Calculated properties

Ti2CN (P-1, triclinic), O substituting for C (site 1 of 2), sublattice concentration 1/6 by DFT (PBEsol) → density of states within about 0.4 eV of the Fermi level 0.353 states/eV per atom
Nb3Ti2Mo (Amm2, orthorhombic) by PBEsol+DMFT → largest lasting moment of a d shell in the paramagnet 0.233 μB, largest instantaneous moment of a d shell 1.763 μB, mass enhancement of the quasiparticles 1.162
Mg2AuGa3 (Pmm2) by DFT (r2SCAN) → interband ε2 (0.5 eV) 44, interband ε2 (0.75 eV) 25, interband ε2 (1 eV) 29, interband ε2 (1.25 eV) 26, interband ε2 (1.5 eV) 17, interband ε2 (2 eV) 29
AlCl3 (R-3, rhombohedral), P = 6 GPa by optB88-vdW → lowest optical phonon at the zone centre (negative if imaginary) 138.6 cm⁻¹
PtAg4 (C2/m) by DFT (r2SCAN) → elastic constant (C11) 190 GPa, elastic constant (C12) 88.4 GPa, elastic constant (C13) 94.6 GPa, elastic constant (C22) 197 GPa, elastic constant (C23) 108 GPa, elastic constant (C33) 172 GPa
PbFeO3 (Pm-3m, cubic) by hybrid DFT (HSE06) → net magnetic moment 0.80 μB/atom
Hf4ZrCo5 (P4/mmm), (110) surface, 8.8 Å film by DFT (r2SCAN) → surface energy 2.16 J/m2
Ba2CeNpO6 (Fm-3m, cubic) by r²SCAN+U → electrons per atom (filled shells, Np 6d) 1.5, band centre from the valence band top (filled shells, Np 6d) -4.22 eV, electrons per atom (filled shells, Np 5f) 3.8, band centre from the valence band top (filled shells, Np 5f) -0.99 eV, electrons per atom (filled shells, O 2p) 4.8, band centre from the valence band top (filled shells, O 2p) -3.36 eV
BaCaBiBr (R-3m, rhombohedral) by PET-MAD-S 1.6 (machine-learned potential) → elastic constant C44 18.98 GPa, Poisson's ratio (Hill average) 0.284, longitudinal speed of sound in a polycrystal 3.045 km/s, transverse speed of sound in a polycrystal 1.672 km/s, elastic Debye temperature 162.5 K
sinoite (Si2N2O), H–H complex (H(i)–H(i)) by hybrid DFT (HSE06) → metastable transition level above valence band (+2/+1) 3.55 eV, metastable transition level below conduction band (+2/+1) 3.05 eV
P42/mnm TaO2(110) on Cmcm LaRh(010) by r²SCAN+rVV10 → work of separation 1.84 J/m², shortest distance across 2.39 Å, contact potential 0.87 eV
MgTa2Co3Sb3 (Cc) by DFT (r2SCAN) → field gradient Vzz (Mg) -0.29 ×10²¹ V/m², field gradient's asymmetry (Mg) 0.53, quadrupole coupling size (Mg) 1.39 MHz, highest NQR line (Mg) 0.397 MHz